DFT (PBE) gives Cs3VS4 (I-43m) a density of 3.22 g/cm³, an energy above competing phases of 67 meV/atom and a cohesive energy of 3.64 eV/atom.